VCu2 (Cmcm) by MACE-MPA-0 (machine-learned potential) -> heat of formation 0.14 eV per atom
Sr$_{12}$Si$_3$GeO$_4$ (Pm), +1.5% uniaxial strain along [001] by HSE -> calculated band gap 0.92 eV